DFT results

r²SCAN gives CeCuGeH in P-3m1 a copper electric field gradient (V_zz) of -0.06 ×10²¹ V/m², an electric field gradient asymmetry η at the copper nucleus of 0.78, a magnitude of e²qQ/h at the Cu site of 0.324 MHz, a position of the highest-frequency peak in the copper NQR spectrum of 0.178 MHz, a germanium electric field gradient (V_zz) of 7.32 ×10²¹ V/m² and an electric field gradient asymmetry η at the germanium nucleus of 0.04.
r²SCAN gives vanadium gallium oxide (VGaO3) in P6_3/mmc, hexagonal a cell length a of 3.175 Å, a lattice parameter c of 11.90 Å, a ρ of 5.390 g/cm^3 and a mean nearest-neighbor separation of 1.952 Å.
r²SCAN predicts that the Y-Pd-In compound YPdIn in P-62m, hexagonal has a √⟨u_c²⟩ of Y at 298 K of 0.087 Å, an rms displacement of Y perpendicular to c at 298 K of 0.096 Å, a √⟨u_c²⟩ of Pd at 298 K of 0.101 Å, an rms displacement of Pd perpendicular to c at 298 K of 0.094 Å, a √⟨u_c²⟩ of In at 298 K of 0.102 Å and an rms displacement of In perpendicular to c at 298 K of 0.090 Å.
LDA gives GaYSiGe in P4/mmm, tetragonal (remark: doubtful: it includes the strain energy of another functional's geometry) a formation energy per atom of -0.46 eV atom⁻¹.
MACE-MPA-0 (machine-learned potential) gives CoIrAl2 in P4/mmm (1 + 1 superlattice) a mean atomic volume of 12.7 A^3/atom.
OFR2 predicts that the W-Ni-Ga compound W6NiGa in Pm-3, cubic has a calculated band-gap energy of 0.00 eV.
LDA predicts that TePI in P3m1, trigonal has a mean atomic volume of 28.4 A^3/atom.
r²SCAN predicts that the Ba-Ag-Al compound BaAg5Al7 in Imm2, orthorhombic (remark: metallic, and in good metals electrons carry most of the heat) has a Pugh's ratio B/G of 1.64, a longitudinal sound velocity v_L of 4.91 km/s, a sound velocity v_T (shear mode) of 2.85 km/s, an average sound velocity of 3.16 km/s, a T_D of 354 K and a minimum lattice thermal conductivity of 0.84 W/(m K).
r2SCAN shifted to the HSE06 gap gives rubidium calcium plutonium oxide (Rb4CaPu3O12) in Im-3m, cubic a n(0) of 2.27, an electronic part of the relative permittivity (ε_el) of 5.17, an index of refraction at 589 nm of 2.83, a threshold energy for direct absorption of 1 per micrometer of 2.24 eV, a calculated absorption onset relative to the band gap of 0.22 eV and a threshold energy for direct absorption of 10 per micrometer of 2.26 eV.
HSE06 gives C13H10N2O4 in P21 a calculated minimum direct band gap of 3.46 eV and a calculated SOC-corrected band gap of 3.18 eV.
r²SCAN gives the La-Pd-Al compound LaPd2Al9 in I4_1/amd, tetragonal an imaginary part of the interband dielectric function at 0.5 eV of 147, an imaginary part of the interband dielectric function at 0.75 eV of 87, an imaginary part of the interband dielectric function at 1 eV of 64, an imaginary part of the interband dielectric function at 1.25 eV of 45, an imaginary part of the interband dielectric function at 1.5 eV of 35 and an imaginary part of the interband dielectric function at 2 eV of 24.
r2SCAN+rVV10 shifted to the HSE06 gap gives TlCa2AcTe4 in P2/m a n(0) of 2.67, an electronic part of the relative permittivity (ε_el) of 7.14, an index of refraction at 589 nm of 2.96, a zero-frequency electronic birefringence Δn(0) of 0.049, a 589 nm birefringence of 0.070 and a threshold energy for direct absorption of 1 per micrometer of 2.63 eV.
r²SCAN gives Y6WO12 in R-3 (+1.2% uniaxial strain along [0001]) a frequency of the lowest Γ-point optical mode (negative values denote imaginary frequencies) of 113.2 1/cm.
r2SCAN+rVV10 with HSE06 band edges gives interstitial Al in Sr3AlAs3 in Cmce (in the growth that favours it most) an E_f(q = +3, E_F = E_VBM) of -0.53 eV.
r²SCAN gives magnesium selenate in Pnma, orthorhombic a band-gap shift per unit pressure of 36.8 meV/GPa, a calculated slope of E_g versus the natural logarithm of volume of -2.29 eV, a calculated a_V (lowest direct gap) of -3.31 eV and a K of 62.1 GPa.
MACE-MPA-0 (machine-learned potential) predicts that the Mo-Co compound MoCo in Pmma, orthorhombic has a frequency of the lowest Γ-point optical mode (negative values denote imaginary frequencies) of 62.40 1/cm.
r²SCAN gives the Ca-Pt-Al compound CaPtAl in Pnma, orthorhombic an average Ca Bader charge of 1.37 e, an average Pt Bader charge of -2.87 e and an average Al Bader charge of 1.50 e.
HSE06 with spin–orbit coupling gives GaAs0.5625Sb0.4375/GaAs0.375Sb0.625 on GaAs0.5625Sb0.4375(001) a CBO (GaAs0.375Sb0.625 relative to GaAs0.5625Sb0.4375) of 0.107 eV, a VBO (GaAs0.5625Sb0.4375 relative to GaAs0.375Sb0.625) of -0.199 eV, a calculated band gap of GaAs0.5625Sb0.4375 of 0.758 eV and a calculated band gap of GaAs0.375Sb0.625 of 0.666 eV.
r²SCAN predicts that sodium bismuth scandium oxide (NaBi2ScO6) in R3, rhombohedral has a first-neighbor distance r(Sc–O) of 2.08 Å, a first-neighbor distance r(Bi–O) of 2.09 Å and a first-neighbor distance r(Na–O) of 2.34 Å.
r2SCAN+rVV10 and r2SCAN predicts that calcium lanthanum selenide (CaLa2Se4) in I-42d, tetragonal has a Raman shift Δν̃ of the most intense peak of 110 1/cm, a percent area of the most intense Raman band of 35, a Raman efficiency (strongest line) of 820 ×10⁻⁹ per cm per sr, a total Raman scattering efficiency S of 2400 ×10⁻⁹ per cm per sr and a mean optical dielectric constant of 7.65.
HSE06 gives Mg in place of Ga at the interface of Pt(001) on GaN(0001) (1.42×10¹⁴ per cm²) (remark: the cell has a built-in field; a lone dopant may differ; an idealized interface; the same calculation in r2SCAN failed its lab check on Si and Ge) an electron barrier height of 2.30 eV and a hole Schottky barrier height of 0.90 eV.
r²SCAN predicts that potassium plutonium fluoride (K2PuF6) in Immm, orthorhombic has a N_V (300 K) of 9e+20 cm^-3, a VB1–VB2 splitting in the spin channel of the VBM of 0.29 eV and an absolute energy difference between the majority- and minority-spin VBMs of 2.04 eV.
r2SCAN+U shifted to the HSE06 gap gives GaFe2YSr2O7 in Cc, monoclinic a calculated absorption onset relative to the band gap of 0.95 eV, a threshold energy for direct absorption of 10 per micrometer of 4.59 eV, a linear absorption coefficient (direct transitions, 589 nm) of 0.00 per μm and a theoretical maximum power conversion efficiency of a 0.5 μm thick solar cell from direct absorption of 5.9 %.
r²SCAN gives zirconium niobium oxide (ZrNbO4) in P2_1/c, monoclinic a zirconium electric field gradient (V_zz) of 8.66 ×10²¹ V/m², an electric field gradient asymmetry η at the zirconium nucleus of 0.01, a magnitude of e²qQ/h at the Zr site of 36.9 MHz, a position of the highest-frequency peak in the zirconium NQR spectrum of 11.1 MHz, a niobium electric field gradient (V_zz) of -4.86 ×10²¹ V/m² and an electric field gradient asymmetry η at the niobium nucleus of 0.36.